Computed values

## (Ta2O5)0.385(TiO2)0.462(Bi2O3)0.154 glass
r2SCAN+rVV10 results
remark: a learned potential made the glass
Born effective charge averaged over Bi atoms: 4.63 e
Born effective charge averaged over O atoms: -2.63 e
Born effective charge averaged over Ta atoms: 6.41 e
Born effective charge averaged over Ti atoms: 5.16 e

## amorphous La62Hf38 oxynitride with 35% N
r2SCAN+rVV10 results
remark: a learned potential made the glass
Born effective charge averaged over Hf atoms: 4.25 e
Born effective charge averaged over La atoms: 4.10 e
Born effective charge averaged over N atoms: -3.21 e
Born effective charge averaged over O atoms: -2.70 e